First-principles data

| formula | space group | system | method | remark | result |
|---|---|---|---|---|---|
| Ga₂TiZr₂ | Immm | - | DFT (r2SCAN) | - | Néel temperature TN 182 K; mean-field critical temperature 268 K; Curie–Weiss θ 219 K; magnon bandwidth 387 meV |
| InPSe3S | P1 | at 600 K | r2SCAN+rVV10 | - | lattice thermal conductivity 1.1 W/mK; lattice thermal conductivity κ_pure of isotopically pure material 1.1 W/mK; lattice thermal conductivity at a grain size of 100 nm 0.84 W/mK; phonon thermal diffusivity Dph 0.71 mm²/s; volumetric heat capacity at constant volume 1.50 MJ/(m³ K); heat-capacity-weighted mean anharmonic linewidth relative to frequency (%) 3.6 |
| CaCuGa₂Zn | I4̄m2 | - | DFT (r2SCAN) | metallic, and in good metals electrons carry most of the heat | Pugh ratio (K/G) 2.56; speed of sound (longitudinal) 4.41 km s⁻¹; transverse sound velocity 2.23 km s⁻¹; Debye sound velocity vD 2.50 km s⁻¹; Debye temperature TD 284 K; lower limit of lattice thermal conductivity 0.71 W/mK |
| MnTe₃Y | P2₁/m | - | r2SCAN+rVV10 | - | density of states at the Fermi level with spin-orbit coupling 0.34 per eV per atom |
| O₂₂V₉ | P2₁ | - | r2SCAN+U | - | electron mass parallel to the b-axis 10 m_e |
| AlBiO₃ | Pmc2₁ | - | DFT (r2SCAN) | - | largest thickness-shear coupling k² 40.0 %; maximum effective transverse piezoelectric coefficient e31,f 2.61 C/m2; energy-harvesting figure of merit FOM_max 18.5 GPa |
| GaS | R-3m | - | r2SCAN+rVV10 | - | mean Ga on-site force constant 170 N/m; mean S on-site force constant 151 N/m |
| CdPSSe₂ | C2/m | 2D sheet, 1-layer slab | HSE06+D3 | - | cleavage energy 0.20 J m-2 |
| Bi₂ITe | R3̄m | - | r2SCAN+rVV10 | - | Pugh ratio (K/G) 1.89; speed of sound (longitudinal) 2.27 km s⁻¹; transverse sound velocity 1.27 km s⁻¹; Debye sound velocity vD 1.41 km s⁻¹; Debye temperature TD 125 K; lower limit of lattice thermal conductivity 0.24 W/mK |
| CrMo₄V₄ | I4/mmm | - | DFT (r2SCAN) | metallic, and in good metals electrons carry most of the heat | Pugh ratio (K/G) 2.38; speed of sound (longitudinal) 6.28 km s⁻¹; transverse sound velocity 3.26 km s⁻¹; Debye sound velocity vD 3.65 km s⁻¹; Debye temperature TD 449 K; lower limit of lattice thermal conductivity 1.2 W/mK |
| R-3c Al2O3(01-12) on P3121 AlAsO4(01-12) | - | - | r2SCAN+rVV10 | - | d_min (film–substrate) 1.76 Å |
| CoCr(BO3)2 | R-3 | at 600 K | r2SCAN+U | - | median phonon mean free path for heat conduction 32 nm; thermal-conductivity-weighted median phonon group velocity 5.0 km s⁻¹; median τph (heat carriers) 5.9 ps |
| CrF₆LiSn | P312 | - | hybrid DFT (HSE06) | - | maximum absolute local magnetic moment on Cr (atomic-sphere integration) 2.44 Bohr magnetons |
| Ir₄O₇Se | P1 | intermediate defect pair | DFT (r2SCAN) | - | density of states within about 0.4 eV of the Fermi energy 0.501 states/eV per atom; energy change ΔE on forming the pair from isolated defects -0.840 eV |
| CrO₇Pb₂Te | P2₁/c | - | DFT (r2SCAN) | - | average electron effective mass 19.00 m_e |
| Cu₉Sc₅Se₁₂ | Pm | - | strained cells' stresses (r2SCAN+rVV10) | - | P-wave modulus (AMSET input) 119 GPa |
| Ca₃SrTe₄ | Cmmm | Sr vacancy (VSr) | r2SCAN+rVV10 with HSE06 band edges | - | N_unpaired (q = -1) 1; N_unpaired (q = -2) 0.00 |
| SiSe | Cmc21 | - | derived from HSE06, and from the study of doping limits (r2SCAN+rVV10, against HSE06's band edges) | - | Fermi energy range ΔEF between the two doping limits 2.66 eV |
| AlCaCu | I4/mmm | - | MACE-MPA-0 (machine-learned potential) | - | stiffness matrix element C44 26.50 GPa; isotropic Poisson ratio (VRH) 0.262; polycrystalline longitudinal elastic wave velocity vl 5.073 km s⁻¹; polycrystalline shear wave velocity 2.882 km s⁻¹; Debye temperature from elastic wave velocities 340.7 K |
| tantalum tetraboride | P6₃/mmc | - | DFT-LDA | - | formation energy from the elements -0.25 eV atom⁻¹ |
| CsCu4S3 | P4/mmm | - | DFT (r2SCAN) | - | spectral position of the reflectivity minimum 720 nm; reflectivity at the dip 9 % |
| Sc₃Sn₂Zr | P4̄m2 | - | DFT (r2SCAN) | - | unscreened plasma frequency 1.35 eV; root-mean-square Fermi velocity 2.46 ×10⁵ m/s; λ × ρ0 69.4 ×10⁻¹⁶ Ω m²; lowest plasma frequency ωp 1.28 eV; largest intraband plasma frequency 1.39 eV; product of bulk resistivity and mean free path (ρ0λ) along the optimal axis 65.4 ×10⁻¹⁶ Ω m² |
| AlGa₃PSb₃ | R3m | - | MN12-SX | - | density of states within about 0.2 eV of the Fermi energy 0.025 states/eV per atom |
| SrBi2ZrO6 | R3 | - | DFT (r2SCAN) | elastically unstable | elastic stiffness C11 105 GPa; elastic stiffness C12 97.1 GPa; elastic stiffness C13 27.5 GPa; elastic stiffness C33 74.8 GPa; elastic stiffness C44 20.9 GPa; elastic stiffness C14 3.8 GPa |
| CrS₄U | P2/m | - | r2SCAN+rVV10 | - | hole effective mass along the b axis 6.4 m_e |
| BaBi₂Mg₂ | P3̄m1 | Te substitutional on Bi (TeBi) | r2SCAN+rVV10 with HSE06 band edges | - | (0/+) level relative to the valence band maximum 1.12 eV; donor ionization energy (0/+) 0.00 eV |
| Mg(0001) (P6₃/mmc) covered by YB₆(111) (Pm3̄m) | - | - | r2SCAN+rVV10 | - | work of interfacial separation 1.28 J m-2; d_min (film–substrate) 2.33 Å; contact potential Vc 0.521 eV |
| Ag₂Zn₂Zr₃ | I4/mmm | - | DFT (r2SCAN) | the magnetic order is undecided | highest magnetic moment on any atom 0.11 Bohr magnetons; magnetic polarization J 0.03 T; unsigned degree of spin polarisation at EF 1 %; FM stabilisation energy against the most favourable competing order 1 meV per magnetic atom |
| Cd₄Cl₁₂CsRb₃ | Pm | - | r2SCAN+rVV10 | - | mass density 3.80 g/cm^3; E_hull (compound itself excluded from the hull) 13 meV per atom; E_coh 3.02 eV atom⁻¹ |
| Li₂NbO₆Ta | R3 | O vacancy (VO) | the study of a defect (r2SCAN, against HSE06's band edges) | - | mid-gap defect formation energy in the most favourable chemical-potential limit -0.38 eV |
| Rb3HoTm2S6 | C2/m | - | r2SCAN+rVV10 | - | hole effective mass along the b axis 0.63 m_e; hole effective mass along a 0.63 m_e; hole effective mass perpendicular to the ab plane 4.7 m_e |
| CuGa₃La₂Zn₄ | P4̄m2 | - | DFT (r2SCAN) | - | V/N 19.2 Å³ per atom |